First-principles data

| formula | space group | functional | result |
|---|---|---|---|
| LuSI | Pmmn | r2SCAN+D4 | cell volume V (Z = 2) 197.3 Å³ |
| CoGaPtTi | I-4m2 | r2SCAN | volume of the unit cell 108.3 Å³; number of atoms in the cell 8 |
| Mg2B2C | C2/m | r2SCAN | unit cell volume (Z = 2) 132.0 Å³ |
| GeO6Ti2 | C2 | PBEsol | conventional cell volume 300.3 Å³; number of formula units Z 2 |
| Cs2H6InNa | Fm-3m | LDA | cell volume (Z = 4) 632.0 Å³ |
| C4Ta3Ti | Cmmm | PBEsol | unit cell volume 171.2 Å³; number of formula units Z 2 |
| Bi2Cl2Se | C2/m | r2SCAN+rVV10 | unit-cell volume (20 atoms) 607.0 Å³ |
| GaInSSe | P3m1 | PBE+D3(BJ) | conventional cell volume 202.9 Å³; number of atoms in the cell 8; volume per atom 25.36 Å³ |
| yttrium oxybromide (YOBr) | P4/nmm | r2SCAN | unit-cell volume 126.6 Å³; number of formula units Z 2 |
| NbS8W3 | Pmm2 | GFN1-xTB (tight binding) | unit cell volume (12 atoms) 202.6 Å³; volume per atom 16.88 Å³ |
| N4TaW3 | Pm | PET-MAD-S 1.6 (machine-learned potential) | unit cell volume 96.88 Å³; number of formula units Z 1 |
| Fe3Al | I4/mmm | r2SCAN | unit cell volume (Z = 2) 96.96 Å³ |
| RhVO4 | I41md | PET-MAD-S 1.6 (machine-learned potential) | cell volume (24 atoms) 242.6 Å³ |
| Pd2SbSn | P-6m2 | r2SCAN | unit-cell volume (Z = 1) 81.36 Å³ |
| BaCuPb2 | Cmcm | PET-OMat-S (machine-learned potential) | unit cell volume 488.5 Å³; number of formula units Z 4 |
| S2SbSnY4 | P2/m | HSE06 | cell volume 203.0 Å³; number of atoms in the cell 8; volume per atom 25.37 Å³ |
| Al2In2Sr3 | C2/m | r2SCAN | unit-cell volume 454.2 Å³; number of atoms in the cell 14 |
| C4GeSi4Sn | Cm | r2SCAN | unit-cell volume 261.1 Å³; number of atoms in the cell 20 |
| As4Si2Sr3 | C2/c | r2SCAN | unit cell volume (Z = 4) 976.3 Å³ |
| AuNiSr2 | P63/mmc | WC | volume of the unit cell (8 atoms) 244.5 Å³ |
| AlBi2GaSn | P4/nmm | PBEsol | unit cell volume 256.2 Å³; number of atoms in the cell 10 |
| InGaNSb | Pmn21 | HISS | unit cell volume 165.2 Å³; number of formula units Z 2 |
| Au2Hg2Mg3Sb4 | P-3m1 | r2SCAN | cell volume 275.0 Å³; number of formula units Z 1 |
| Ag4Au2In5Sn | Cm | PBE | volume of the unit cell (24 atoms) 532.7 Å³; volume per atom 22.20 Å³ |